First-principles data

Task: estimate the r²SCAN+rVV10 result for monoclinic C10H10BaO8S2 [C2/c, #15].
Answer: elastic constant (C46) 1.8 GPa

Q: What does r2SCAN meta-GGA give for tetragonal YRhSbO [P4/nmm, #129]?
A: The elastic constant (C11) is 157 GPa, the elastic constant (C12) is 91.2 GPa, the elastic constant (C13) is 74.7 GPa, the elastic constant (C33) is 96.0 GPa, the elastic constant (C44) is 34.4 GPa and the elastic constant (C66) is 75.0 GPa.

Q: What does r²SCAN+rVV10 give for La4PSe3 [I4/mmm]?
A: The elastic constant (C11) is 189 GPa, the elastic constant (C12) is 21.6 GPa, the elastic constant (C13) is 21.5 GPa, the elastic constant (C33) is 185 GPa, the elastic constant (C44) is 24.3 GPa and the elastic constant (C66) is 25.0 GPa.

Q: What does r²SCAN+rVV10 and r²SCAN give for tetragonal In2SeS2 [I4_1md, #109]?
A: The elastic constant (C11) is 45.8 GPa, the elastic constant (C12) is 8.6 GPa, the elastic constant (C13) is 10.2 GPa, the elastic constant (C33) is 35.9 GPa, the elastic constant (C44) is 13.6 GPa and the elastic constant (C66) is 6.1 GPa.

Q: What does r2SCAN meta-GGA give for monoclinic Bi2CuRuO6 [P2_1/c, #14] (remark: elastically unstable)?
A: The elastic constant (C44) is 74.6 GPa, the elastic constant (C55) is 47.3 GPa, the elastic constant (C66) is -18.1 GPa, the elastic constant (C15) is 25.3 GPa, the elastic constant (C25) is 7.9 GPa and the elastic constant (C35) is 25.1 GPa.

Q: What does r2SCAN meta-GGA give for triclinic CuMoO4 [P-1, #2]?
A: The elastic constant (C24) is 15.0 GPa, the elastic constant (C25) is 1.7 GPa, the elastic constant (C26) is 56.1 GPa, the elastic constant (C34) is 20.7 GPa, the elastic constant (C35) is 10.9 GPa and the elastic constant (C36) is 12.3 GPa.

Q: What does r2SCAN meta-GGA give for monoclinic CsAc(CO3)2 [C2/c, #15]?
A: The elastic constant (C44) is 10.3 GPa, the elastic constant (C55) is 14.6 GPa, the elastic constant (C66) is 53.6 GPa, the elastic constant (C15) is 5.2 GPa, the elastic constant (C25) is -1.4 GPa and the elastic constant (C35) is 6.8 GPa.

Q: What does r2SCAN meta-GGA give for trigonal Zr4Al2CN [P-3m1, #164]?
A: The elastic constant (C11) is 267 GPa, the elastic constant (C12) is 62.3 GPa, the elastic constant (C13) is 89.6 GPa, the elastic constant (C33) is 239 GPa, the elastic constant (C44) is 108 GPa and the elastic constant (C14) is 0.4 GPa.